Computed values

G0W0 from r2SCAN, with spin-orbit coupling where it matters, averaged at 300 K, over all directions run on AlAgGeSe4 in #82 finished: mean electron mass by G0W0 = 0.24 mₑ